With r2SCAN, we obtain for omega-phase niobium a cell volume V of 55.08 Å³, a number of atoms in the cell of 3 and a volume per atom of 18.36 Å³.

Calculations on cubic Al4N3P (P-43m) with PBEsol yield a cell volume V of 101.0 Å³, a number of formula units Z of 1 and a volume per atom of 12.62 Å³.

With HSE06, we obtain for monoclinic AlCdCu4 (C2/m) a cell volume V of 165.3 Å³, a number of formula units Z of 2 and a volume per atom of 13.78 Å³.

Calculations on Pb2ZrVO6 (I4mm) with r2SCAN+U yield a cell volume V (Z = 2) of 272.4 Å³.

With PET-OMat-S (machine-learned potential), we obtain for K2Li2TiSe4 (C2/m) a cell volume V of 427.3 Å³ and a number of atoms in the cell of 18.

Calculations on Fe2PtNi (Pmmm) with EAM (force field) yield a cell volume V of 47.31 Å³, a number of atoms in the cell of 4 and a volume per atom of 11.83 Å³.

With r2SCAN, we obtain for tetragonal Al2Co3Fe (P4/mmm) a cell volume V (6 atoms) of 68.52 Å³.

Calculations on cubic Cu23Lu6 (Fm-3m) with r2SCAN yield a cell volume V (116 atoms) of 1685 Å³.

With r2SCAN, we obtain for orthorhombic Hf3O8Zr (Pmmm) a cell volume V of 128.6 Å³, a number of formula units Z of 1 and a volume per atom of 10.72 Å³.

Calculations on rhombohedral BaNiSn2 (R-3m) with r2SCAN yield a cell volume V (hexagonal axes, 12 atoms) of 325.7 Å³ and a volume per atom of 27.14 Å³.

With PBEsol, we obtain for L21 AlNbNi2 a cell volume V (Z = 4) of 208.3 Å³ and a volume per atom of 13.02 Å³.

With PET-OMat-S (machine-learned potential), we obtain for Co6CdCu2Si3 (Cmmm) a cell volume V of 278.0 Å³ and a number of atoms in the cell of 24.